Computed values

Q: What does vdW-DF-cx give for Ag7Si (space group Fm-3m, No. 225)?
A: The conventional cell volume (32 atoms) is 535.3 Å³ and the volume per atom is 16.73 Å³.

Q: What does r²SCAN give for MnFe3Zn2Al2 (space group Fmmm, No. 69)?
A: The unit cell volume (Z = 4) is 412.5 Å³.